First-principles data

| Formula | Space group | Functional | Result |
|---|---|---|---|
| tetragonal CuFeSb | P4/nmm, tetragonal | PBEsol | total spin moment 2.20 μB/formula unit |
| monoclinic Ra3GaN3 | P2_1/c, monoclinic | r2SCAN | total magnetic moment per formula unit 0.00 μB |
| hexagonal K3Sc2H9 | P6_3/m, hexagonal | r2SCAN | net magnetic moment 0.00 μB/formula unit |
| tetragonal Ag2Cu2O3 | I4_1/amd, tetragonal | r2SCAN+U | magnetic moment 0.00 μB per formula unit |